First-principles data

Q: What does GGA-PBEsol give for Se16 Ti2 V9 [P-1]?
A: The unit cell volume (Z = 1) is 483.0 Å³.

Q: What does r2SCAN+SOC give for ordered PbS0.75Te0.25 [R3m] (remark: doubtful: it relaxed to a cell whose proportions differ from the given one's by over 8%)?
A: The unit cell volume (hexagonal axes) is 755.8 Å³ and the number of atoms in the cell is 24.

Q: What does r²SCAN give for Ag1 Ru1 Sc1 Y1 [P4mm]?
A: The unit cell volume (4 atoms) is 79.55 Å³ and the volume per atom is 19.89 Å³.

Q: What does LDA give for Ag3 In1 O2 [Cmme]?
A: The volume of the unit cell is 410.5 Å³ and the number of atoms in the cell is 24.

Task: estimate the r²SCAN result for Be2 Ni2 Th1 [I4/mmm].
Answer: unit-cell volume (Z = 2) 139.4 Å³

Q: What does GGA-PBE give for D022 VNi3 [I4/mmm]?
A: The cell volume (Z = 2) is 89.84 Å³.

Task: estimate the r2SCAN+rVV10 result for RbIrTe2 [R-3m].
Answer: conventional cell volume (hexagonal axes) 346.8 Å³ and number of formula units Z 3

Q: What does LDA give for Mg3 Te4 Y1 [Cmmm]?
A: The volume of the unit cell is 418.9 Å³, the number of formula units Z is 2 and the volume per atom is 26.18 Å³.